Calculated properties

compound; space group; functional; result
CrB-type SrSi; Cmcm, orthorhombic; r²SCAN; "unit-cell volume 221.5 Å³; number of atoms in the cell 8"
PtHg2; P4/mmm, tetragonal; r2SCAN+D4; unit-cell volume (3 atoms) 66.24 Å³
PtCo3Si4; R3, rhombohedral; GGA-PBEsol; unit-cell volume (hexagonal axes, Z = 3) 275.3 Å³
Sr2YNpS6; P21/c; r2SCAN+rVV10; "unit-cell volume 509.8 Å³; number of formula units Z 2"
Hf3PdAg2; P4/mmm, tetragonal; r²SCAN; unit-cell volume (Z = 1) 114.0 Å³
RbGeBr3; R-3c, rhombohedral; r2SCAN+rVV10; "unit-cell volume (hexagonal axes) 966.9 Å³; number of formula units Z 6"
MgPd2Zn; P4/mmm, tetragonal; r²SCAN; "unit-cell volume 58.61 Å³; number of formula units Z 1"
HfMgTi2Sb2; I4mm, tetragonal; vdW-DF-C09; unit-cell volume (12 atoms) 249.5 Å³
Ca3C3I2; Cmcm; r²SCAN; "unit-cell volume 716.2 Å³; number of formula units Z 4"
Sc2AlN3; I4/mmm; GGA-PBEsol; "unit-cell volume 124.5 Å³; number of atoms in the cell 12"
YGa3Al2; P-3m1, trigonal; MACE-MPA-0 (machine-learned potential); "unit-cell volume 114.7 Å³; number of formula units Z 1; volume per atom 19.11 Å³"
Ta3Nb2; C2/m, monoclinic; LDA; "unit-cell volume 171.2 Å³; number of atoms in the cell 10"
NaTlZn2F6; Pmc2_1, orthorhombic; r²SCAN; "unit-cell volume 261.6 Å³; number of atoms in the cell 20"
Sr; Im-3m; PBEsol+D3; "unit-cell volume 101.9 Å³; number of atoms in the cell 2"
In4NP2As; Pm; GGA-PBEsol; "unit-cell volume 185.1 Å³; number of atoms in the cell 8"
CsP3; I4/mcm, tetragonal; r2SCAN+D3(BJ)-ATM; "unit-cell volume 586.9 Å³; number of atoms in the cell 16"
Ge4SSe3; Cc; rev-vdW-DF2; "unit-cell volume 729.0 Å³; number of formula units Z 4"
NbMnSi; P-62m, hexagonal; GGA-PBE; "unit-cell volume 124.1 Å³; number of atoms in the cell 9; volume per atom 13.79 Å³"
Zr3RhCo2Tl3; P-62c, hexagonal; GGA-PBE; "unit-cell volume 342.2 Å³; number of atoms in the cell 18"
TlCdI3; R3c, rhombohedral; r2SCAN+rVV10; "unit-cell volume (hexagonal axes) 1161 Å³; number of formula units Z 6"
Na2ZnSn2S6; Fdd2; PBE0; "unit-cell volume 2295 Å³; number of formula units Z 8; volume per atom 26.08 Å³"
NiZrO3; Pnma, orthorhombic; r2SCAN+U; unit-cell volume (20 atoms) 209.8 Å³
Gd2Sn2O7; Fd-3m; rigid-ion Morse (force field); "unit-cell volume 1182 Å³; number of atoms in the cell 88; volume per atom 13.43 Å³"
Ca15Sc(BO3)(SeO3)15; P1, triclinic; r2SCANh; "unit-cell volume (80 atoms) 1107 Å³; volume per atom 13.84 Å³"